Calculated properties

Within AMSET without the carriers' screening of phonons (r2SCAN's bands fitted to HSE06's, with spin-orbit coupling), TlInSe2 (space group R-3m) is found to have a fraction of electron scattering due to polar phonons in the pure crystal at 300 K of 99 %, an n-type power factor anisotropy at 300 K (AMSET, best-axis peak over worst-axis value at the same doping) of 1.7, a maximum n-type power factor along the best axis at 300 K (AMSET) of 12.4 μW/(cm K²), an electrical conductivity at an electron concentration of 10¹⁹ cm⁻³ and 300 K (AMSET) of 175 S/cm and an electron drift mobility μ computed using AMSET at a carrier density of 10¹⁹ cm⁻³ and 300 K of 109 cm²/(V s).